Computed values

tetragonal Ge3O4 [P4_2/mbc, no. 135] (T = 300 K) was studied in r²SCAN, where its median mean free path of heat carriers equals 82 nm, its median group velocity of heat-carrying phonons equals 2.9 km s⁻¹ and its median phonon scattering time for heat-carrying modes equals 27 ps.

trigonal As2CuYZn [P3m1, no. 156] (T = 300 K) was studied in r²SCAN, where its median mean free path of heat carriers equals 30 nm, its median group velocity of heat-carrying phonons equals 2.5 km s⁻¹ and its median phonon scattering time for heat-carrying modes equals 11 ps.

Within r²SCAN, Sr3CuIrO6 [C2/c] (at 600 K) is found to have a median mean free path of heat carriers of 13 nm, a median group velocity of heat-carrying phonons of 2.7 km s⁻¹ and a median phonon scattering time for heat-carrying modes of 4.5 ps.

Within r²SCAN, triclinic BiO6VZn2 [P-1, no. 2] (T = 300 K) is found to have a median mean free path of heat carriers of 16 nm, a median group velocity of heat-carrying phonons of 2.1 km s⁻¹ and a median phonon scattering time for heat-carrying modes of 7.2 ps.

monoclinic CrMnO6Y2 [P2_1/c, no. 14] (T = 300 K) was studied in r²SCAN+U, where its median mean free path of heat carriers equals 44 nm, its median group velocity of heat-carrying phonons equals 3.6 km s⁻¹ and its median phonon scattering time for heat-carrying modes equals 12 ps.

Within r²SCAN+U, GaZrMoO6 [P42nm] (at 300 K) is found to have a median mean free path of heat carriers of 8.4 nm, a median group velocity of heat-carrying phonons of 3.6 km s⁻¹ and a median phonon scattering time for heat-carrying modes of 2.4 ps.

Within r²SCAN, low-temperature La2O6W (T = 300 K) is found to have a median mean free path of heat carriers of 2.2 nm, a median group velocity of heat-carrying phonons of 1.3 km s⁻¹ and a median phonon scattering time for heat-carrying modes of 1.7 ps.

Within r²SCAN, orthorhombic Lu2O5Zr [Cmcm, no. 63] (T = 300 K) is found to have a median mean free path of heat carriers of 84 nm, a median group velocity of heat-carrying phonons of 2.8 km s⁻¹ and a median phonon scattering time for heat-carrying modes of 24 ps.

orthorhombic KNaS [Pnma, no. 62] (T = 300 K) was studied in r²SCAN, where its median mean free path of heat carriers equals 12 nm, its median group velocity of heat-carrying phonons equals 2.4 km s⁻¹ and its median phonon scattering time for heat-carrying modes equals 4.7 ps.

monoclinic BeCdSe2 [Cm, no. 8] (T = 600 K) was studied in r²SCAN, where its median mean free path of heat carriers equals 48 nm, its median group velocity of heat-carrying phonons equals 2.1 km s⁻¹ and its median phonon scattering time for heat-carrying modes equals 22 ps.

wurtzite BeSe [P63mc] (at 600 K) was studied in r²SCAN, where its median mean free path of heat carriers equals 56 nm, its median group velocity of heat-carrying phonons equals 2.9 km s⁻¹ and its median phonon scattering time for heat-carrying modes equals 21 ps.

monoclinic Al4Ba6O15Sc2 [P2/c, no. 13] (T = 300 K) was studied in r²SCAN, where its median mean free path of heat carriers equals 24 nm, its median group velocity of heat-carrying phonons equals 2.9 km s⁻¹ and its median phonon scattering time for heat-carrying modes equals 9.6 ps.

Within r²SCAN, Eu3(BO3)2 [C2/c] (at 300 K) is found to have a median mean free path of heat carriers of 29 nm, a median group velocity of heat-carrying phonons of 2.1 km s⁻¹ and a median phonon scattering time for heat-carrying modes of 11 ps.

monoclinic NiO6Sr2Te [P2_1/c, no. 14] (T = 600 K) was studied in r²SCAN+U, where its median mean free path of heat carriers equals 3.6 nm, its median group velocity of heat-carrying phonons equals 2.6 km s⁻¹ and its median phonon scattering time for heat-carrying modes equals 1.4 ps.

Within r²SCAN, MgHfO3 [R-3] (at 600 K) is found to have a median mean free path of heat carriers of 34 nm, a median group velocity of heat-carrying phonons of 3.1 km s⁻¹ and a median phonon scattering time for heat-carrying modes of 8.7 ps.

potassium sodalite (Al3ClK4O12Si3) (T = 600 K) was studied in r²SCAN, where its median mean free path of heat carriers equals 8.0 nm, its median group velocity of heat-carrying phonons equals 3.2 km s⁻¹ and its median phonon scattering time for heat-carrying modes equals 3.6 ps.